DFT-r2SCAN gives CaZrV2O8 in I-4m2 (at 300 K) a lattice thermal conductivity κL of 5.7 W/(m K), a lattice thermal conductivity κl in the absence of isotopic disorder of 5.8 W/(m K), a lattice thermal conductivity at a grain size of 100 nm of 4.6 W/(m K), a lattice thermal diffusivity αL of 2.4 mm²/s, a constant-volume volumetric heat capacity ρc_v of 2.42 MJ/(m³ K) and a heat-capacity-weighted anharmonic linewidth (% of frequency) of 2.6.